First-principles data

| formula | space group | theory | remark | result |
|---|---|---|---|---|
| C₄I₂F₆Te | C2/c, #15 | HSE06+D3(BJ) | - | unit cell volume (52 atoms) 1086 Å³ |
| LuZnBe(PO4)F4 | I-4m2 | r2SCAN | - | unit cell volume 256.8 Å³; number of atoms in the cell 24; volume per atom 10.70 Å³ |
| BP | Fmm2, #42 | optB88-vdW | - | unit cell volume (8 atoms) 136.0 Å³ |
| ZnHgS₂ | P6₃mc, #186 | PET-MAD-S 1.6 (machine-learned potential) | - | unit cell volume 362.4 Å³; number of formula units Z 4 |
| petříčekite (CuSe₂) | - | MACE-MPA-0 (machine-learned potential) | doubtful: it relaxed to a cell whose proportions differ from the given one's by over 8% | unit cell volume 125.2 Å³; number of formula units Z 2 |
| Ga₁₀RhIr₃Ba₂ | Cm, #8 | HSE06 | - | unit cell volume 652.4 Å³; number of atoms in the cell 32 |
| L21 GaMnRu₂ | - | PBE | - | unit cell volume 214.6 Å³; number of formula units Z 4 |
| HfWO4 | Cmmm | r2SCAN | - | unit cell volume 143.4 Å³; number of formula units Z 2 |
| Al₃CuAs₂Se₂ | P-4m2, #115 | r2SCAN | - | unit cell volume (Z = 1) 177.9 Å³ |
| ScKFr₂Cl₆ | Fm-3m, #225 | r2SCAN+rVV10 | - | unit cell volume 1279 Å³; number of atoms in the cell 40 |
| Sc2AsP | R-3m | r2SCAN | - | unit cell volume (hexagonal axes, 12 atoms) 235.7 Å³; volume per atom 19.64 Å³ |
| BiPbBaSbS₆ | Cm, #8 | vdW-DF-cx | - | unit cell volume (Z = 2) 535.0 Å³; volume per atom 26.75 Å³ |